First-principles data

HSE06@PBE run on tetragonal Pb₃STe₂ in I4/mmm, tetragonal, [001] axis strained uniaxially by -2.4% finished: computed minimum direct band gap = 0.439 eV
DD-r2SCANH with spin-orbit coupling run on cubic KBaP in F4̄3m, cubic finished: DD-r2SCANH minimum direct gap minus fundamental gap = 0.13 eV
r2SCAN+rVV10 run on cubic CsRbCl₂ in Fm3̄m, cubic finished: cell volume per atom = 31.9 Å^3/atom
DFT-r2SCAN run on rhombohedral CsBaAlF₆ in R3̄m, rhombohedral finished: magnetic moment per atom = 0.00 μB/atom
r2SCAN, calibrated run on ilmenite-type TiSnO3 in R-3, element: Sn finished: ¹¹⁹Sn Mössbauer isomer shift = 2.88 mm/s
DFT-r2SCAN run on SmInSe2 in R-3m, temperature: 300, carriers: holes, doping: 19 finished: AMSET hole mobility along the second-best axis at 300 K = 73 cm²/(V s), hole conductivity σ_p from AMSET (10¹⁹ holes/cm³, 300 K) = 346 S/cm, hole deformation potential = 4.3 eV
DFT-r2SCAN run on tetragonal LaPt₂Hg₂ in I4/mmm, tetragonal finished: magnetic moment per atom = 0.00 μB/atom
r2SCAN+rVV10 run on tetragonal Li₂CuTaSe₄ in P4̄2m, tetragonal finished: mass density = 4.48 g/cc, energy relative to competing phases = 38 meV per atom, cohesive energy E_c = 4.25 eV per atom